Within r2SCAN meta-GGA, Zr4Mo3 in P6/mmm, No. 191 is found to have a ⟨V_Bader⟩(Zr) of 18.0 Å3 and a ⟨V_Bader⟩(Mo) of 21.7 Å3.
Within r2SCAN meta-GGA, Ti2GeO6 in Ibam, No. 72 is found to have a ⟨V_Bader⟩(Ti) of 8.6 Å3, a ⟨V_Bader⟩(Ge) of 8.0 Å3 and a ⟨V_Bader⟩(O) of 20.8 Å3.